MgZnAg4Si2S8 (Amm2, No. 38); r²SCAN; unit cell volume (32 atoms) 677.3 Å³
BaSbO2Cl (P4/nmm); r2SCAN+rVV10; unit cell volume 197.5 Å³; number of formula units Z 2